First-principles data

Compound  Symmetry  Case  Functional  Result
trigonal TlHgNpBr₆  P312, trigonal  -  r²SCAN+rVV10  electron density of states mass 1.7 m_e; effective density of conduction states at 300 K 5.5e+19 per cm³; distance to the next conduction band of its spin 0.24 eV; hole mass 31 m_e; hole density of states mass 14 m_e; effective density of valence states at 300 K 1.3e+21 per cm³
orthorhombic HgCd₂Te₃  Cmc2₁, orthorhombic  antisite Cd on the Hg sublattice, Δμ at the growth limit of lowest defect ΔH_f  r²SCAN+rVV10 with HSE06 band edges  formation energy with Fermi level at valence band top (charge 0) -0.03 eV
monoclinic Cs₃Ac₂PaTe₆  C2/m, monoclinic  -  r²SCAN+rVV10  states at the Fermi level per eV per atom of its element (Ac 6d) 0.65; states at the Fermi level per eV per atom of its element (Ac 5f) 0.033; states at the Fermi level per eV per atom of its element (Pa 6d) 0.47; states at the Fermi level per eV per atom of its element (Pa 5f) 3.35; states at the Fermi level per eV per atom of its element (Te 5s) 0.004; states at the Fermi level per eV per atom of its element (Te 5p) 0.051
EuBr2  P4/n  -  r²SCAN+rVV10  nearest neighbours (Eu–Br) 3.06 Å
orthorhombic Ag₃Sn  -  -  PBEsol with spin–orbit coupling  phonon energy below which half of the resistivity at 77 K lies 9.2 meV
Cu2Al2Se3S  C2  Se on S's site, in the growth that favours it most  r²SCAN with HSE06 band edges  formation energy with Fermi level at valence band top (charge 0) -0.02 eV; formation energy with Fermi level at valence band top (charge -1) 3.21 eV; formation energy with Fermi level at valence band top (charge -2) 5.49 eV
tetragonal BaMgInSn₂  I-4m2, tetragonal  -  r2SCAN  bulk modulus 40 GPa
tetragonal TmPaGe₂O₈  I-4m2, tetragonal  -  r²SCAN shifted to the HSE06 gap  refractive index at long wavelengths 1.92; electronic permittivity 3.70; refractive index at 589 nm 1.96; birefringence at long wavelengths 0.079; birefringence at 589 nm 0.085; Abbe number 35
cubic SnPb₃Te₄  Pm-3m, cubic  -  SG4  formation energy -0.3 eV per atom
triclinic BaCa₂Si₃O₉  P-1, triclinic  -  r2SCAN  mean Bader charge (Ba) 1.65 e; mean Bader charge (Ca) 1.65 e; mean Bader charge (Si) 3.30 e; mean Bader charge (O) -1.65 e
hexagonal La₃CrWO₆S₃  P6₃/m, hexagonal  -  r2SCAN  quadrupole coupling size (Cr) 3.29 MHz; highest NQR line (Cr) 1.65 MHz; field gradient Vzz (W) -48.6 ×10²¹ V/m²; field gradient's asymmetry (W) 0.00; field gradient Vzz (O) 3.72 ×10²¹ V/m²; field gradient's asymmetry (O) 0.87
tetragonal YRh₄In₆  I-42m, tetragonal  -  r2SCAN  absorption of a small sphere in water (400 to 700 nm) 20 μm²/μm³; absorption of a small sphere in water (700 to 1350 nm) 5.7 μm²/μm³
monoclinic Na₂MgSi₅O₁₂  P2/c, monoclinic  conduction-band electrons  r²SCAN with spin–orbit coupling  highest power factor over relaxation time (300 K) 2.8 ×10¹⁰ W/(m K² s); highest power factor over relaxation time (600 K) 7.6 ×10¹⁰ W/(m K² s); highest power factor over relaxation time (900 K) 14 ×10¹⁰ W/(m K² s)
monoclinic C₂₄H₁₀N₂Na₂O₁₈Zn₄  C2/m, monoclinic  -  r²SCAN+rVV10  energy above hull 176 meV/atom; cohesive energy 5.40 eV/atom; density 2.37 g/cm³
rhombohedral Y₈P₃NSe₄  R-3m, rhombohedral  -  r2SCAN  states at the Fermi level per eV per atom of its element (Y 4d) 0.52; states at the Fermi level per eV per atom of its element (P 3p) 0.062; states at the Fermi level per eV per atom of its element (N 2p) 0.049; states at the Fermi level per eV per atom of its element (Se 4p) 0.071
cubic VNb₆In  Pm-3, cubic  -  HSE06  calculated band gap 0.0 eV